First-principles data

Task: estimate the PBEsol result for K3Re2OBr10 (I4/mmm).
Answer: unit cell volume 962.6 Å³ and number of atoms in the cell 32

Q: What does r2SCAN+rVV10 give for LiNaMoSe4 (I-4)?
A: The unit cell volume is 422.4 Å³ and the number of formula units Z is 2.

Q: What does r2SCAN give for La2UO6 (Immm)?
A: The unit cell volume (18 atoms) is 254.5 Å³.

Q: What does MACE-MPA-0 (machine-learned potential) give for Sr2ZrTiO6 (P4mm)?
A: The unit cell volume is 136.9 Å³ and the number of formula units Z is 1.

Q: What does B3LYP give for C15 YIr2 (Fd-3m)?
A: The unit cell volume (Z = 8) is 442.1 Å³.

Task: estimate the MS2 result for perovskite potassium magnesium fluoride.
Answer: unit cell volume 63.15 Å³, number of formula units Z 1 and volume per atom 12.63 Å³

Task: estimate the r2SCAN result for Y3Ir (Pnma).
Answer: unit cell volume (16 atoms) 435.0 Å³ and volume per atom 27.19 Å³

Q: What does rev-vdW-DF2 give for TiSn2Te6 (R-3)?
A: The unit cell volume (hexagonal axes) is 816.6 Å³ and the number of atoms in the cell is 27.

Q: What does MACE-MPA-0 (machine-learned potential) give for ordered Zr0.5Hf0.5O2 (I4_1/a)?
A: The unit cell volume (24 atoms) is 277.0 Å³.

Q: What does PET-MAD-S 1.6 (machine-learned potential) give for Ta3MoC4 (R-3m)?
A: The unit cell volume (hexagonal axes, Z = 3) is 261.9 Å³.

Task: estimate the RPBE result for RuO2 (P42/mnm).
Answer: unit cell volume (6 atoms) 65.22 Å³ and volume per atom 10.87 Å³

Q: What does r2SCAN give for Ni4Be2Al3 (I4/mmm)?
A: The unit cell volume (Z = 2) is 192.6 Å³.

Task: estimate the r2SCAN+rVV10 result for PbDy4Te3 (Cmmm).
Answer: unit cell volume 468.0 Å³ and number of atoms in the cell 16

Task: estimate the HSE06 result for NaCaLaBr6 (P3).
Answer: unit cell volume 255.5 Å³, number of atoms in the cell 9 and volume per atom 28.39 Å³

Task: estimate the TPSS result for CsAuSe (Cmcm).
Answer: unit cell volume (12 atoms) 468.9 Å³

Q: What does r2SCAN give for BaNiSn3 (I4mm)?
A: The unit cell volume (10 atoms) is 256.3 Å³.

Task: estimate the PET-MAD-S 1.6 (machine-learned potential) result for Pt4CuAg3Bi8 (P-3m1).
Answer: unit cell volume (16 atoms) 384.5 Å³

Q: What does EAM (force field) give for NiCu2 (Immm)?
A: The unit cell volume (6 atoms) is 69.15 Å³.

Task: estimate the r2SCAN result for BeSO4 (I-4).
Answer: unit cell volume (12 atoms) 139.4 Å³

Task: estimate the r2SCAN result for Cs4H4SeS3 (Cm).
Answer: unit cell volume 767.2 Å³ and number of atoms in the cell 24

Q: What does LDA give for Mo3Co (Cmmm)?
A: The unit cell volume (Z = 2) is 109.4 Å³.

Q: What does MACE-MPA-0 (machine-learned potential) give for Na3BiS4 (I-43m)?
A: The unit cell volume is 383.8 Å³ and the number of atoms in the cell is 16.

Q: What does MACE-MPA-0 (machine-learned potential) give for Sc3S (Cmcm)?
A: The unit cell volume is 323.6 Å³, the number of formula units Z is 4 and the volume per atom is 20.22 Å³.

Task: estimate the mBEEF result for ScKTe2 (R3m).
Answer: unit cell volume (hexagonal axes, Z = 3) 438.2 Å³ and volume per atom 36.52 Å³